orthorhombic ClCuHgS in Pmma, #51, (011) slab, top layer Cl, then HgS₂
functional: r²SCAN+rVV10
outward relaxation of surface Cl atoms relative to the slab center: 0.11 Å

hexagonal BBaF₂GaO₃ in P6₃/m, #176, (101̄0) slab, top layer half a plane of Ba, then O
functional: r2SCAN
outward relaxation of surface Ba atoms relative to the slab center: -0.23 Å

ThAs in Fm-3m, (100) surface, ending in ThAs over ThAs
functional: r²SCAN+rVV10
outward relaxation of surface Th atoms relative to the slab center: -0.16 Å
outward relaxation of surface As atoms relative to the slab center: 0.15 Å

tetragonal Mg in I4/mmm, #139, (101) slab, top layer Mg, then Mg
functional: r2SCAN
outward relaxation of surface Mg atoms relative to the slab center: 0.05 Å

rocksalt NV in Fm3̄m, #225, (311) slab, top layer half a plane of N, then V
functional: r2SCAN
outward relaxation of surface N atoms relative to the slab center: -0.17 Å

cubic N₄NbTi₃ in Pm3̄m, #221, (110) slab, top layer half a plane of Ti₂N₂, then TiNbN₂
functional: r2SCAN
outward relaxation of surface Ti atoms relative to the slab center: -0.27 Å
outward relaxation of surface N atoms relative to the slab center: -0.04 Å

cubic Cu₃Ni in Pm3̄m, #221, (111) slab, top layer Cu3Ni, then Cu3Ni
functional: r2SCAN
outward relaxation of surface Cu atoms relative to the slab center: -0.01 Å
outward relaxation of surface Ni atoms relative to the slab center: -0.06 Å

orthorhombic AsBaCaMgSb in Cmc2₁, #36, (010) slab, top layer Ba, then Sb
functional: r²SCAN+rVV10
outward relaxation of surface Ba atoms relative to the slab center: -0.22 Å

tetragonal Ca₂NSbZn in P4/mmm, #123, (001) slab, top layer half a plane of ZnSb, then Ca₂N
functional: r2SCAN
outward relaxation of surface Zn atoms relative to the slab center: -0.21 Å
outward relaxation of surface Sb atoms relative to the slab center: 0.48 Å

rhombohedral La₃NZn in R3̄c, #167, (101̄1) slab, top layer half a plane of N, then La
functional: r²SCAN+rVV10
outward relaxation of surface N atoms relative to the slab center: -0.71 Å

monoclinic NiSc₃Si₃ in C2/m, #12, (010) slab, top layer NiSc3Si3, then NiSc3Si3
functional: r2SCAN
outward relaxation of surface Sc atoms relative to the slab center: -0.05 Å
outward relaxation of surface Ni atoms relative to the slab center: -0.21 Å

rhombohedral FeI₁₂Tb₇ in R3̄, #148, (112̄0) slab, top layer I, then I
functional: r²SCAN+rVV10
outward relaxation of surface I atoms relative to the slab center: -0.07 Å

cubic In₂OSc₆ in Fm3̄m, #225, (110) slab, top layer half a plane of Sc, then Sc₂In₂O
functional: r2SCAN
outward relaxation of surface Sc atoms relative to the slab center: -0.07 Å